First-principles data

Crystal; Space group; Functional; Electronic mean free path ℓ at T = 300 K [nm]
orthorhombic Pt₃NaO₆; Cmmm; phonons alone in PBEsol, at 300 K; 20.6